First-principles data

compound & symmetry & method & result \\
\hline
Sr2GaSi3 & Fmmm, No. 69 & r2SCAN meta-GGA & electric field gradient (EFG) V_zz at gallium nuclei -1.31 ×10²¹ V/m²; asymmetry parameter of the electric field gradient at Ga 0.10; magnitude of the Ga quadrupole coupling constant 5.42 MHz; highest zero-field quadrupole resonance frequency of the Ga nuclei 2.71 MHz \\
WO2I2 & P4/mmm, No. 123 & r2SCAN+rVV10 & electric field gradient (EFG) V_zz at iodine nuclei 27.8 ×10²¹ V/m²; asymmetry parameter of the electric field gradient at I 0.00; magnitude of the I quadrupole coupling constant 463 MHz; highest zero-field quadrupole resonance frequency of the I nuclei 139 MHz \\